{"compound": "Sr4Se3O", "space_group": "Pm-3m", "method": "DFT (PBEsol)", "conventional cell volume [Å³]": 218.3, "number of formula units Z": 1, "volume per atom [Å³]": 27.29}